Simulation summary

Y3Au5Al6 (Pmmn)
functional: r2SCAN
nearest neighbours (Au–Al): 2.57 Å
nearest neighbours (Y–Au): 3.06 Å

Ta11Nb (Cmmm)
functional: r2SCAN
unscreened plasma energy of free electrons: 7.74 eV
least unscreened plasma energy over polarisations: 7.44 eV
plasmonic quality −ε1/ε2 at 633 nm: 0.68
sunlight absorbed by an opaque piece: 32 %
daylight through a 10 nm film: 45 %
mean interband ε2 from 800 to 2500 nm: 7.7

ZrTa4Mo5 (P4/mmm)
functional: r2SCAN
permittivity at 633 nm (ε1): -3.1
permittivity at 633 nm (ε2): 16

YCrF6 (C2/m)
functional: r²SCAN+U+rVV10
mean electron effective mass: 4.30 electron masses